Calculated properties

Compound  Space group  Method  Electronic heat capacity coefficient γ [mJ/(mol K²)]
RuB  I4₁md  PBEsol+DMFT  3.414
Nb2S  P4/nmm  PBEsol+DMFT  5.913